DFT results

Ga₂Sr₅ in Ibam by r²SCAN => unit cell volume 1039 Å³, number of formula units Z 4
Hf₂Rh₃TaZn₆ in Cmm2 by r2SCAN+SOC => cell volume V (24 atoms) 368.6 Å³, volume per atom 15.36 Å³
MgScY₂ in Cmmm by r²SCAN => cell volume V (8 atoms) 228.6 Å³, volume per atom 28.57 Å³
S₄ScSi₄V₂Y in I4mm by PET-MAD-S 1.6 (machine-learned potential) => volume of the conventional unit cell 386.1 Å³, number of formula units Z 2
CdZn2Te3 in Cc by r2SCAN+rVV10 => cell volume V (24 atoms) 722.6 Å³
Am₂O₇ScTa in Imma by r²SCAN => unit cell volume (Z = 4) 581.7 Å³
CrF₂I₂K in P6̄2m by r2SCAN+U => unit cell volume (18 atoms) 478.6 Å³
Na in Im-3m by PBE => cell volume V 74.03 Å³, number of atoms in the cell 2
As₂S₂Sc₂Zr in Pmmm by SevenNet-l3i5 (machine-learned potential) => volume of the conventional unit cell 151.0 Å³, number of atoms in the cell 7
MoNbP₃Ta in P6̄ by PBE+rVV10L => volume of the unit cell 92.22 Å³, number of formula units Z 1
Cu₂I₃Rb in Pnma by HSE06 => unit cell volume 869.6 Å³, number of formula units Z 4
Fe6PtPdAg2 in P4mm by MACE-MPA-0 (machine-learned potential) => cell volume V 140.6 Å³, number of formula units Z 1, volume per atom 14.06 Å³
Ag₃AlBa₃Cd₂Ge₆ in F222 by PET-OMat-S (machine-learned potential) => cell volume (60 atoms) 1452 Å³
NaPPtS₄ in I4/mcm by r²SCAN => cell volume (Z = 4) 666.4 Å³
F₂FeS₂V in Pmm2 by rev-vdW-DF2 => unit-cell volume (6 atoms) 86.38 Å³, volume per atom 14.40 Å³
calcium digermanide (CaGe₂) in I4/mmm by LDA => volume of the conventional unit cell 125.0 Å³, number of formula units Z 2
chromium(III) sulfate (Cr₂(SO₄)₃) in R3̄ by PBEsol => unit cell volume (hexagonal axes, Z = 6) 1262 Å³
AsNbSe₄ in Cmmm by AM05 => volume of the conventional unit cell 290.3 Å³, number of formula units Z 2
thorium nitride bromide (ThNBr) in P4/nmm by rVV10+U => volume of the unit cell 130.9 Å³, number of atoms in the cell 6
Al₅Co₂CuNi₂ in P2/m by r²SCAN => cell volume 117.5 Å³, number of atoms in the cell 10, volume per atom 11.75 Å³
AsNb₂P in Pc by PET-OMAD-S (machine-learned potential) => cell volume V 131.2 Å³, number of formula units Z 2, volume per atom 16.40 Å³
As₂LaO₂PuZn₂ in P4mm by r²SCAN => unit cell volume (Z = 1) 148.1 Å³
KLuGeS4 in P21 by r²SCAN => unit-cell volume (Z = 2) 349.7 Å³
CaLu₂₄O₄₈Sr₁₁ in Imm2 by r²SCAN => volume of the unit cell 2355 Å³, number of atoms in the cell 168